Computed values

| compound | symmetry | system | functional | remark | electron effective mass m* [m_e] |
|---|---|---|---|---|---|
| Pu2Te4O11Cl2 | P-1 | - | r²SCAN | - | 40.00 |
| GdV2O4 | No. 5 | - | r2SCAN+U | - | 7.90 |
| Ag2GaAlO4 | No. 82 | - | HSE12 | - | 0.33 |
| MgSnF6 | P312 | - | r²SCAN | - | 0.64 |
| Be2Cd3SSe4 | No. 119 | ε_biax = -3% in the (001) plane | OFR2 | - | 0.14 |
| C6H4ClIO | No. 14 | - | r2SCAN+rVV10 | - | 4.90 |
| Pb3CaTe4 | No. 65 | - | GGA-PBEsol | doubtful | 0.13 |
| ordered Ga0.2Al0.8As | No. 119 | - | r²SCAN | doubtful | 0.33 |
| β-cadmium orthotellurate | - | - | r²SCAN | - | 0.25 |
| lithium tetrachloroaurate | No. 15 | - | r2SCAN+rVV10 | - | 1.20 |
| LiIn2PaS6 | No. 146 | - | r²SCAN | - | 9.80 |
| gallium telluride | No. 166 | - | r2SCAN+rVV10 | - | 0.25 |